r²SCAN+rVV10 gives monoclinic NaAuCl<sub>6</sub> [C2/m, no. 12] an electron mass within layers of 3.4 m_e, an electron density of states mass of 8.0 m_e, an effective density of conduction states at 300 K of 5.7e+20 per cm³, a distance to the next conduction band of 0.13 eV, a hole mass of 3.1 m_e and a hole mass within layers of 7.2 m_e.
r²SCAN+rVV10 gives orthorhombic LiAgUTe<sub>3</sub> [Cmcm, no. 63] an electron mass within layers of 1.6 m_e, an electron density of states mass of 2.5 m_e, an effective density of conduction states at 300 K of 1e+20 per cm³, a distance to the next conduction band of its spin of 0.17 eV, a hole mass of 2.4 m_e and a hole mass within layers of 1.6 m_e.
r²SCAN+rVV10 predicts that Cd3Ga2Cl8 [C2/m] has an electron mass within layers of 0.62 m_e, an electron density of states mass of 0.70 m_e, an effective density of conduction states at 300 K of 1.5e+19 per cm³, a distance to the next conduction band of 0.51 eV, a hole mass of 1.8 m_e and a hole mass within layers of 2.1 m_e.
r²SCAN+rVV10 gives orthorhombic CsTl<sub>2</sub>F<sub>3</sub> [Pmc2<sub>1</sub>, no. 26] an electron mass within layers of 0.36 m_e, an electron density of states mass of 0.91 m_e, an effective density of conduction states at 300 K of 2.2e+19 per cm³, a distance to the next conduction band of 0.58 eV, a hole mass of 1.3 m_e and a hole mass within layers of 0.95 m_e.
r²SCAN+rVV10 gives monoclinic C<sub>12</sub>H<sub>14</sub>Cl<sub>4</sub>CuF<sub>2</sub>N<sub>2</sub> [P2<sub>1</sub>/c, no. 14] an electron mass within layers of 2.1 m_e, an electron density of states mass of 6.3 m_e, an effective density of conduction states at 300 K of 4e+20 per cm³, a distance to the next conduction band of its spin of 0.00 eV, a distance to the conduction bottom of the other spin of 2.49 eV and a hole mass of 1.7 m_e.
r²SCAN+rVV10 gives monoclinic Ge<sub>3</sub>F<sub>8</sub> [P2<sub>1</sub>/c, no. 14] an electron mass within layers of 0.78 m_e, an electron density of states mass of 2.3 m_e, an effective density of conduction states at 300 K of 8.7e+19 per cm³, a distance to the next conduction band of 0.28 eV, a hole mass of 3.1 m_e and a hole mass within layers of 2.5 m_e.
r²SCAN+rVV10 predicts that monoclinic Hg<sub>2</sub>BrF [Cm, no. 8] has an electron mass within layers of 0.50 m_e, an electron density of states mass of 0.64 m_e, an effective density of conduction states at 300 K of 1.3e+19 per cm³, a distance to the next conduction band of 3.95 eV, a hole mass of 1.0 m_e and a hole mass within layers of 1.4 m_e.
r²SCAN+rVV10 gives monoclinic InPS<sub>4</sub> [C2/m, no. 12] an electron mass within layers of 0.57 m_e, an electron density of states mass of 0.64 m_e, an effective density of conduction states at 300 K of 1.3e+19 per cm³, a distance to the next conduction band of 0.71 eV, a hole mass of 1.1 m_e and a hole mass within layers of 0.90 m_e.
r²SCAN+rVV10 gives Sb(TeO3)Cl [Pnma] an electron mass within layers of 0.95 m_e, an electron density of states mass of 2.8 m_e, an effective density of conduction states at 300 K of 1.2e+20 per cm³, a distance to the next conduction band of 0.00 eV, a hole mass of 2.1 m_e and a hole mass within layers of 4.0 m_e.
r²SCAN gives monoclinic palladium difluoride (PdF<sub>2</sub>) [P2<sub>1</sub>/c, no. 14] an electron mass within layers of 4.8 m_e, an electron density of states mass of 9.8 m_e, an effective density of conduction states at 300 K of 7.7e+20 per cm³, a distance to the next conduction band of 0.04 eV, a hole mass of 4.0 m_e and a hole mass within layers of 3.8 m_e.
r²SCAN+rVV10 predicts that Ca2Bi10O17 [P1] has an electron mass within layers of 1.2 m_e, an electron density of states mass of 2.9 m_e, an effective density of conduction states at 300 K of 1.2e+20 per cm³, a distance to the next conduction band of 0.27 eV, a hole mass of 9.5 m_e and a hole mass within layers of 7.6 m_e.
r²SCAN+rVV10 predicts that triclinic CuP<sub>10</sub> [P-1, no. 2] has an electron mass within layers of 0.60 m_e, an electron density of states mass of 1.5 m_e, an effective density of conduction states at 300 K of 4.8e+19 per cm³, a distance to the next conduction band of 0.06 eV, a hole mass of 1.3 m_e and a hole mass within layers of 1.2 m_e.